We ran r2SCAN+U and HSE06 on Cs7 F15 Ni4 in P21/c, #14 and found that its frequency of the strongest IR mode is 393 1/cm, its absolute infrared intensity of the most intense band is 607 km/mol, its ΣI_IR is 4498 km/mol and its highest LO frequency of the IR-active modes is 469 1/cm.
We ran r2SCAN meta-GGA on arsenopyrite-type FeAsTe and found that its frequency of the strongest IR mode is 283 1/cm, its absolute infrared intensity of the most intense band is 707 km/mol, its ΣI_IR is 2196 km/mol and its highest LO frequency of the IR-active modes is 353 1/cm.
We ran r2SCAN meta-GGA on Ag2 Ga2 S1 Se3 in C2, #5 and found that its frequency of the strongest IR mode is 338 1/cm, its absolute infrared intensity of the most intense band is 408 km/mol, its ΣI_IR is 1605 km/mol and its highest LO frequency of the IR-active modes is 362 1/cm.
We ran r2SCAN+U and PBEsol+U on CeVO3 (cerium(III) vanadium(III) oxide) in P21/c, #14 and found that its frequency of the strongest IR mode is 546 1/cm, its absolute infrared intensity of the most intense band is 569 km/mol, its ΣI_IR is 5306 km/mol and its highest LO frequency of the IR-active modes is 649 1/cm.
We ran r2SCAN+U and HSE06 on Ni1 O13 Te6 in R-3, #148 and found that its frequency of the strongest IR mode is 312 1/cm, its absolute infrared intensity of the most intense band is 3711 km/mol, its ΣI_IR is 19876 km/mol and its highest LO frequency of the IR-active modes is 788 1/cm.
When Ag2 Mn3 O12 V3 in C2/c, #15 is calculated with r2SCAN+U and HSE06, the frequency of the strongest IR mode is 746 1/cm, the absolute infrared intensity of the most intense band is 3726 km/mol, the ΣI_IR is 17858 km/mol and the highest LO frequency of the IR-active modes is 889 1/cm.
When Y5AgS8 in I-4 is calculated with r2SCAN meta-GGA, the frequency of the strongest IR mode is 226 1/cm, the absolute infrared intensity of the most intense band is 1902 km/mol, the ΣI_IR is 8001 km/mol and the highest LO frequency of the IR-active modes is 332 1/cm.
We ran r2SCAN+rVV10 and HSE06 on C4H10Cl2FeN2 in C2/c, #15 and found that its frequency of the strongest IR mode is 3339 1/cm, its absolute infrared intensity of the most intense band is 488 km/mol, its ΣI_IR is 2124 km/mol and its highest LO frequency of the IR-active modes is 3346 1/cm.
When La3NiGaS7 in P63 is calculated with r2SCAN and HSE06, the frequency of the strongest IR mode is 256 1/cm, the absolute infrared intensity of the most intense band is 1090 km/mol, the ΣI_IR is 5528 km/mol and the highest LO frequency of the IR-active modes is 391 1/cm.
When As2 Fe3 Ti2 in R3m, #160 is calculated with r2SCAN meta-GGA, the frequency of the strongest IR mode is 273 1/cm, the absolute infrared intensity of the most intense band is 2799 km/mol, the ΣI_IR is 10534 km/mol and the highest LO frequency of the IR-active modes is 389 1/cm.
We ran r2SCAN+rVV10 and r2SCAN on MgCdSe2 in P-4m2 and found that its frequency of the strongest IR mode is 280 1/cm, its absolute infrared intensity of the most intense band is 370 km/mol, its ΣI_IR is 865 km/mol and its highest LO frequency of the IR-active modes is 323 1/cm.
We ran r2SCAN meta-GGA on Li2SrTa2O7 in Cmcm and found that its frequency of the strongest IR mode is 583 1/cm, its absolute infrared intensity of the most intense band is 2054 km/mol, its ΣI_IR is 16031 km/mol and its highest LO frequency of the IR-active modes is 921 1/cm.
When CH4CsN3 (cesium guanidinate) in Pnma, #62 is calculated with r2SCAN+rVV10 and r2SCAN, the frequency of the strongest IR mode is 3353 1/cm, the absolute infrared intensity of the most intense band is 1450 km/mol, the ΣI_IR is 5421 km/mol and the highest LO frequency of the IR-active modes is 3444 1/cm.
We ran r2SCAN meta-GGA on Bi2 I1 O4 Tb1 in P4/mmm, #123 and found that its frequency of the strongest IR mode is 258 1/cm, its absolute infrared intensity of the most intense band is 4898 km/mol, its ΣI_IR is 7636 km/mol and its highest LO frequency of the IR-active modes is 515 1/cm.
When Bi1 La1 O6 Sn1 in P-31c, #163 is calculated with r2SCAN meta-GGA, the frequency of the strongest IR mode is 441 1/cm, the absolute infrared intensity of the most intense band is 2565 km/mol, the ΣI_IR is 6809 km/mol and the highest LO frequency of the IR-active modes is 622 1/cm.
We ran r2SCAN+U and HSE06 on Mn1 O4 Ta1 in P-1, #2 and found that its frequency of the strongest IR mode is 531 1/cm, its absolute infrared intensity of the most intense band is 1064 km/mol, its ΣI_IR is 7873 km/mol and its highest LO frequency of the IR-active modes is 866 1/cm.